1. orthorhombic SrIrSb2 (Immm): r2SCAN+rVV10 conventional cell volume (Z = 8) 789.4 Å³
2. orthorhombic Zr2Ru3NiSi2Ge (Amm2): PET-OMat-S (machine-learned potential) volume of the unit cell (18 atoms) 275.5 Å³, volume per atom 15.31 Å³
3. Pb3V2O7 (I4/mmm): MACE-MPA-0 (machine-learned potential) unit cell volume 327.4 Å³, number of formula units Z 2
4. TbNi9Si2 (I41/amd): PBE volume of the conventional unit cell (Z = 4) 585.6 Å³, volume per atom 12.20 Å³
5. rhombohedral NbTaCSi (R3m): PBE unit cell volume (hexagonal axes) 170.6 Å³, number of atoms in the cell 12
6. trigonal Hf3Zr2VN6 (P3m1): HSE06 cell volume V 134.1 Å³, number of formula units Z 1
7. orthorhombic MnZnF4 (P21212): PBEsol cell volume V (12 atoms) 144.7 Å³
8. monoclinic NiVTe4 (P21/m): PBEsol conventional cell volume 284.0 Å³, number of formula units Z 2, volume per atom 23.67 Å³
9. cubic ScVF6 (Fm-3m): r²SCAN unit cell volume 491.5 Å³, number of formula units Z 4
10. tetragonal Co4Mo3 (I4/mmm): MACE-MPA-0 (machine-learned potential) volume of the conventional unit cell (14 atoms) 179.2 Å³
11. rhombohedral CaPbF4 (R-3m): SevenNet-l3i5 (machine-learned potential) cell volume V (hexagonal axes, Z = 3) 287.3 Å³
12. cubic NiAg7Al8 (Pm-3m): GAM unit-cell volume (Z = 1) 260.8 Å³
13. monoclinic Y5NiS4 (C2/m): r²SCAN unit cell volume (20 atoms) 429.6 Å³
14. monoclinic Sr2SnF8 (C2/m): LDA unit cell volume (Z = 2) 326.2 Å³
15. CsRbFeO2 (P212121): PBE+U conventional cell volume 552.2 Å³, number of atoms in the cell 20, volume per atom 27.61 Å³
16. orthorhombic perovskite PbZrO3 (Pbam): HSE06 conventional cell volume (Z = 8) 573.2 Å³, volume per atom 14.33 Å³
17. orthorhombic AlIn3AsSb3 (Pmm2): PET-OMAD-S (machine-learned potential) unit-cell volume 250.4 Å³, number of formula units Z 1, volume per atom 31.31 Å³
18. tetragonal YNi2Cu4 (I4/mmm): r²SCAN cell volume (Z = 2) 186.2 Å³
19. stannite CuZn2InSe4: r2SCANh unit-cell volume 377.3 Å³, number of atoms in the cell 16
20. rhombohedral CsAsF6 (R-3): r²SCAN conventional cell volume (hexagonal axes) 400.1 Å³, number of atoms in the cell 24, volume per atom 16.67 Å³
21. cubic NaPb2S6I (Fm-3m): SevenNet-0 (machine-learned potential) volume of the unit cell (Z = 4) 994.8 Å³, volume per atom 24.87 Å³
22. baddeleyite TiO2: SevenNet-0 (machine-learned potential) volume of the unit cell 119.1 Å³, number of atoms in the cell 12
23. monoclinic YZrAs2 (C2/m): PET-MAD-S 1.6 (machine-learned potential) unit cell volume (Z = 2) 178.2 Å³
24. monoclinic CCl3F3Si (C2/m): HSE06+D3 volume of the unit cell 702.8 Å³, number of formula units Z 4
25. trigonal CoAl2 (P-3m1): EAM (force field) (remark: doubtful: it relaxed to a cell whose proportions differ from the given one's by over 8%) volume of the conventional unit cell (Z = 1) 43.86 Å³
26. TaMoPd2 (Cmmm): PBEsol unit-cell volume (Z = 2) 121.8 Å³
27. tetragonal NbFeCo3Cu3 (P-4m2): PBEsol unit cell volume (8 atoms) 92.75 Å³
28. tetragonal K5AuO2S (P4/mmm): PBEsol volume of the conventional unit cell 243.1 Å³, number of atoms in the cell 9
29. NiAs-type MgTe: HSE06 cell volume V 104.1 Å³, number of atoms in the cell 4
30. rhombohedral Ge3As2Se6 (R-3m): r2SCAN+rVV10 cell volume V (hexagonal axes, 33 atoms) 738.9 Å³, volume per atom 22.39 Å³
31. KAu3Ge (P4/nmm): r²SCAN volume of the conventional unit cell 227.5 Å³, number of atoms in the cell 10
32. hexagonal SrO (P63/mmc): r2SCAN+SOC unit-cell volume (Z = 2) 67.65 Å³, volume per atom 16.91 Å³